With r2SCAN, we obtain for Zr6Nb3C2N7 (P-6m2) a magnetic moment of 0.00 μB per formula unit.
With WC, we obtain for Co5Al4Si (P4/mmm) a magnetic moment of 1.10 μB per formula unit.
With r²SCAN+U, we obtain for FeVSbO6 (P42nm) a magnetic moment of 0.00 μB per formula unit.
With PBEsol, we obtain for CeN (cerium(III) nitride) (Fm-3m) a magnetic moment of 0.00 μB per formula unit.
Calculations on FeSb2O4 (P42/mbc) with BLYP (remark: in its own antiferromagnetic order) yield a magnetic moment of 0.00 μB per formula unit.
Calculations on YAu3 (Pmmn) with r2SCAN yield a magnetic moment of 0.00 μB per formula unit.
With r2SCAN, we obtain for HfZrCoAs (P21/m) a magnetic moment of 0.00 μB per formula unit.
Calculations on MgSnP2 (I-42d) with r2SCAN yield a magnetic moment of 0.00 μB per formula unit.